DFT results

Formula & Space group & Theory & Remark & Result \\
\hline
Ta2S5 & Pmmn & MACE-MPA-0 (machine-learned potential) & doubtful: it relaxed to a cell whose proportions differ from the given one's by over 8% & unit-cell volume 425.3 Å³; number of atoms in the cell 14 \\
Sc3GeS2 & No. 164 & PET-OMat-S (machine-learned potential) & - & unit-cell volume (6 atoms) 113.5 Å³; volume per atom 18.92 Å³ \\
CoNiW2P4 & No. 164 & PET-OMat-S (machine-learned potential) & - & unit-cell volume 107.4 Å³; number of formula units Z 1; volume per atom 13.42 Å³ \\
rhombohedral BiI3 & - & PBE+D3(BJ) & - & unit-cell volume (hexagonal axes) 1012 Å³; number of atoms in the cell 24 \\
YInN2 & No. 164 & PET-OMat-S (machine-learned potential) & - & unit-cell volume (12 atoms) 166.7 Å³; volume per atom 13.89 Å³ \\
CaPbO3 & Pnma & HSE06 & - & unit-cell volume (20 atoms) 270.8 Å³; volume per atom 13.54 Å³ \\
Ca2CdPSb & No. 36 & PET-OMat-S+D3(BJ) (machine-learned potential) & - & unit-cell volume 517.0 Å³; number of formula units Z 4 \\
MnCu2Ga & No. 216 & r2SCAN-L & - & unit-cell volume (Z = 4) 207.2 Å³; volume per atom 12.95 Å³ \\